SrPd2Zn3 [P6/mmm, hexagonal] by DFT-r2SCAN -> shear modulus 36.5 GPa, Young's modulus 96.2 GPa, lateral contraction ratio ν 0.32, crystallographic density D_x 7.50 g/cm³, bulk modulus B 86.1 GPa, A^U 0.14
Ba2RhAs [P21/m] by DFT-HSE06 -> calculated band gap E_g 0.10 eV
ordered Cd0.6Mg0.4Se [Imm2, orthorhombic] by SevenNet-0+D3(BJ) (machine-learned potential) -> Voigt–Reuss–Hill shear modulus 14.04 GPa, polycrystalline Young's modulus (Hill) 38.46 GPa, Hill-averaged Poisson ratio 0.370, speed of sound (longitudinal, polycrystalline) 3.803 km s⁻¹, polycrystalline transverse sound velocity 1.728 km s⁻¹, elastic Debye temperature θ_D 192.0 K
C14 HfAl2(10-10) surface [P63/mmc, hexagonal], a half layer of Al termination above 2 Al and Hf2Al by DFT-r2SCAN -> workfunction 4.42 eV